Compound & Symmetry & Method & Result \\
\hline
W$_3$Ta & Cmmm & PBE & unit-cell volume 133.2 Å³; number of atoms in the cell 8; volume per atom 16.65 Å³ \\
MoRuRhAl & P4mm & PET-OMat-S (machine-learned potential) & unit-cell volume 56.65 Å³; number of atoms in the cell 4 \\
BiSe$_2$ & C2/m & r²SCAN+rVV10 & unit-cell volume (12 atoms) 348.1 Å³ \\
ScZnRbTe$_3$ & Cmcm & r²SCAN+rVV10 & unit-cell volume 761.0 Å³; number of atoms in the cell 24; volume per atom 31.71 Å³ \\
Mn$_2$CsN$_2$ & I4/mmm & r2SCAN & unit-cell volume 170.8 Å³; number of atoms in the cell 10 \\
CrV$_3$Zr$_2$ & R-3m & PET-OMat-S (machine-learned potential) & unit-cell volume (hexagonal axes, 18 atoms) 291.8 Å³ \\
FeO & C2/c & r²SCAN+U & unit-cell volume (16 atoms) 164.6 Å³ \\
Al$_2$GaIn$_2$P$_5$ & Imm2 & PET-OMat-S (machine-learned potential) & unit-cell volume 457.9 Å³; number of formula units Z 2 \\
WS3 & Pm-3m & WC & unit-cell volume (Z = 1) 100.3 Å³ \\
Au$_2$RhRu & I-4m2 & LDA & unit-cell volume 119.8 Å³; number of formula units Z 2 \\
La$_2$I$_2$Cl & R-3m & r²SCAN+rVV10 & unit-cell volume (hexagonal axes) 508.4 Å³; number of atoms in the cell 15 \\
PdNa$_2$H$_4$ & I4/mmm & PBEsol & unit-cell volume (Z = 2) 180.5 Å³ \\
Zn$_3$MgSe$_4$ & P-43m & PET-MAD-S 1.6+D3(BJ) (machine-learned potential) & unit-cell volume (8 atoms) 185.4 Å³ \\
TiSn3S6Te2 & P3m1 & r²SCAN+D3(BJ)+SOC & unit-cell volume 290.8 Å³; number of atoms in the cell 12 \\
Al$_2$Ta$_3$Ti$_3$C$_4$ & P-3m1 & LDA & unit-cell volume (Z = 1) 149.9 Å³ \\
NiCu$_2$Sb & Fm-3m & PBEsol & unit-cell volume 219.5 Å³; number of atoms in the cell 16; volume per atom 13.72 Å³ \\
AlGa$_3$P$_2$As$_2$ & Amm2 & PET-OMat-S (machine-learned potential) & unit-cell volume 355.9 Å³; number of formula units Z 2 \\
BiScSr$_2$O$_6$ & I4/m & r²SCAN+D3(BJ) & unit-cell volume (Z = 2) 273.3 Å³; volume per atom 13.67 Å³ \\
LiSr2AuO4 & P4/mmm & r2SCAN & unit-cell volume (Z = 1) 111.8 Å³; volume per atom 13.97 Å³ \\
InS & Fm-3m & r2SCAN & unit-cell volume 179.0 Å³; number of atoms in the cell 8 \\
BiZnTe & Pmn2$_1$ & r²SCAN+rVV10 & unit-cell volume 164.4 Å³; number of atoms in the cell 6 \\
Ag$_4$I$_3$Cl & Pm-3m & PBEsol & unit-cell volume 202.8 Å³; number of formula units Z 1 \\
Hf$_4$Si$_2$AsPTe$_4$ & I-42m & rVV10 & unit-cell volume (Z = 2) 562.2 Å³; volume per atom 23.42 Å³ \\
Np$_2$AgK$_3$O$_9$ & P-3m1 & r2SCAN & unit-cell volume 233.8 Å³; number of formula units Z 1 \\